PET-OMat-S (machine-learned potential) run on HfTiSi4 (F222) finished: conventional cell volume = 366.4 Å³, number of atoms in the cell = 24
r2SCAN+rVV10 run on BeIn2S4 (Fd-3m, #227) finished: conventional cell volume (56 atoms) = 1100 Å³, volume per atom = 19.64 Å³
PET-MAD-S 1.6 (machine-learned potential) run on Ag4AuSnBi2 (P-4m2, #115) finished: unit cell volume (Z = 1) = 174.8 Å³, volume per atom = 21.85 Å³
PET-MAD-S 1.6 (machine-learned potential) run on HfTi3N2 (P4mm, #99) finished: cell volume = 77.69 Å³, number of atoms in the cell = 6, volume per atom = 12.95 Å³
DFT (PBEsol) run on KNOF2 (Pnma, #62) finished: cell volume = 306.3 Å³, number of atoms in the cell = 20
DFT (r2SCAN) run on HfFeAl5 (P4/mmm) finished: unit cell volume (Z = 1) = 111.9 Å³, volume per atom = 15.99 Å³
DFT (PBEsol) run on Pd4Cu3Ga2 (P-3m1) finished: conventional cell volume = 119.6 Å³, number of formula units Z = 1
hybrid DFT (HSE06) run on L12 FePd3 finished: cell volume V (4 atoms) = 57.99 Å³
r2SCAN+rVV10 run on Mg2GaTaO6 (R3) finished: unit cell volume (hexagonal axes, 30 atoms) = 309.6 Å³
GFN1-xTB (tight binding) run on Ge3C2 (Imm2, #44) finished: cell volume V (Z = 4) = 299.6 Å³, volume per atom = 14.98 Å³
r2SCAN+rVV10 run on LiAsF6·H2O (Imma) finished: unit cell volume (44 atoms) = 460.2 Å³
DFT (r2SCAN) run on FeSi7H6 (P-43m, #215) finished: unit cell volume (14 atoms) = 165.2 Å³
PBE+D3(BJ) run on Ga2SeS (P-3m1) finished: conventional cell volume = 183.7 Å³, number of formula units Z = 2
DFT (PBEsol) run on Ga2AlSbAs2 (Cm, #8) finished: unit cell volume (12 atoms) = 296.1 Å³
DFT (r2SCAN) run on sodium oxide (Pn-3m, #224) finished: unit cell volume (6 atoms) = 124.1 Å³
DFT (r2SCAN) run on Mg2ZnSe2S (Cmc21, #36) finished: unit cell volume = 572.9 Å³, number of atoms in the cell = 24
PET-OMat-S (machine-learned potential) run on Ti3RePd2 (P4/mmm) finished: volume of the unit cell = 94.56 Å³, number of atoms in the cell = 6
r2SCAN+rVV10 run on Mg2GeSe4 (Pnma) finished: unit cell volume = 661.6 Å³, number of formula units Z = 4, volume per atom = 23.63 Å³
DFT (PBEsol) run on Cs2KMoBr3F3 (Fmm2) finished: cell volume = 1110 Å³, number of formula units Z = 4
PET-MAD-S 1.6 (machine-learned potential) run on Ru4NiAl5 (C2/m, #12) finished: conventional cell volume (Z = 2) = 259.5 Å³
DFT (r2SCAN) run on Sc2CuGa (P4/mmm, #123) finished: cell volume (Z = 1) = 71.63 Å³
DFT (PBE) run on rutile titanium dioxide finished: unit cell volume = 64.08 Å³, number of formula units Z = 2
PET-OMat-S (machine-learned potential) run on chalcopyrite ZnSnP2 (I-42d) finished: unit cell volume = 371.4 Å³, number of atoms in the cell = 16
AM05 run on Sr3Ag2Cu2P4 (P-3m1, #164) finished: volume of the conventional unit cell = 230.6 Å³, number of atoms in the cell = 11
r2SCAN+rVV10 run on SrPtAs (P213, #198) finished: unit-cell volume = 282.8 Å³, number of formula units Z = 4
SevenNet-0 (machine-learned potential) run on Au2Ag (P-3m1, #164) finished: unit cell volume = 54.34 Å³, number of formula units Z = 1
DFT (r2SCAN) run on HoPd2Si2 (I4/mmm, #139) finished: unit-cell volume (Z = 2) = 167.9 Å³
DFT (PBEsol) run on CrIn2SbO8 (Cmmm) finished: unit cell volume (Z = 2) = 280.3 Å³, volume per atom = 11.68 Å³
DFT (r2SCAN) run on neodymium(III) selenide (Fddd, #70) finished: conventional cell volume = 2611 Å³, number of formula units Z = 16
DFT (PBEsol) run on W2MoSi6 (C222, #21) finished: volume of the conventional unit cell = 238.8 Å³, number of formula units Z = 2
DFT (r2SCAN) run on La2WO5 (Pmmm, #47) finished: unit-cell volume = 733.4 Å³, number of atoms in the cell = 48
r2SCAN+rVV10 run on PaCl4 (I41/a) finished: volume of the conventional unit cell = 511.2 Å³, number of atoms in the cell = 20